DFT results

UO2(IO3)2 [P21/c] by r²SCAN → elastic stiffness C11 97.1 GPa, elastic stiffness C12 7.3 GPa, elastic stiffness C13 4.2 GPa, elastic stiffness C22 62.4 GPa, elastic stiffness C23 27.2 GPa, elastic stiffness C33 30.6 GPa
SrLaZnIn [F-43m, cubic] by r²SCAN → elastic stiffness C11 63.5 GPa, elastic stiffness C12 28.5 GPa, elastic stiffness C44 29.1 GPa